First-principles data

Formula, Symmetry, Theory, PBEsol volume at 300 K including vibrational effects [A^3/atom]
CoAl3O6, R3, "PBEsol, at 300 K with vibrations", 8.63